Calculated properties

Sr4Zn2AlSi5 (P-6m2, no. 187) by DFT (r2SCAN) → C11 117 GPa, C12 47.4 GPa, C13 18.4 GPa, C33 95.7 GPa, C44 36.8 GPa
Ca2HfNbN4 (P2/m) by DFT (r2SCAN) → C44 138 GPa, C55 135 GPa, C66 157 GPa, C15 -11.3 GPa, C25 13.1 GPa, C35 -1.9 GPa
In4Ga2Bi3 (P-1, no. 2) by r2SCAN+rVV10 → C45 -0.7 GPa, C46 -0.1 GPa, C56 -1.6 GPa
Y6BiAs2P3 (C2/m) by DFT (r2SCAN) → C11 176 GPa, C12 30.9 GPa, C13 32.5 GPa, C22 146 GPa, C23 63.7 GPa, C33 147 GPa
Sb2Te2Se (R3m) by r2SCAN+rVV10 and r2SCAN → C11 79.8 GPa, C12 24.3 GPa, C13 19.8 GPa, C33 35.0 GPa, C44 21.5 GPa, C14 -10.8 GPa
β-Cr2P2O7 by r2SCAN+U → C11 112 GPa, C12 54.3 GPa, C13 74.0 GPa, C22 248 GPa, C23 126 GPa, C33 181 GPa
Y5CTe4 (I4) by r2SCAN+rVV10 → C16 -8.4 GPa
Pd2AuF6 (C2/m) by r2SCAN+rVV10 → C11 64.0 GPa, C12 16.6 GPa, C13 23.8 GPa, C22 48.9 GPa, C23 33.5 GPa, C33 34.6 GPa
CaNi2In (Pmma, no. 51) by DFT (r2SCAN) → C11 140 GPa, C12 62.3 GPa, C13 23.5 GPa, C22 144 GPa, C23 49.7 GPa, C33 125 GPa
CaWON2 (P1, no. 1) by DFT (r2SCAN) → C24 42.5 GPa, C25 -9.4 GPa, C26 -14.3 GPa, C34 20.6 GPa, C35 -26.2 GPa, C36 -6.0 GPa
Ge4SeS3 (P-1) by r2SCAN+rVV10 → C45 2.0 GPa, C46 -0.2 GPa, C56 0.0 GPa
CaCoAgGe (P4/nmm) by DFT (r2SCAN) → C11 118 GPa, C12 43.0 GPa, C13 40.2 GPa, C33 70.3 GPa, C44 7.2 GPa, C66 65.8 GPa
RhGa3 (Cmcm, no. 63) by DFT (r2SCAN) → C44 36.9 GPa, C55 81.8 GPa, C66 57.9 GPa
LiSrGe2 (Pnma) by DFT (r2SCAN) → C44 25.4 GPa, C55 23.6 GPa, C66 39.7 GPa
Tl3La2BiS6 (C2/m, no. 12) by r2SCAN+rVV10 → C44 27.3 GPa, C55 27.3 GPa, C66 27.3 GPa, C15 -12.3 GPa, C25 12.2 GPa, C35 0.0 GPa
olivine MnFeSiO4 by r2SCAN+U → C11 166 GPa, C12 94.1 GPa, C13 97.9 GPa, C22 241 GPa, C23 99.2 GPa, C33 257 GPa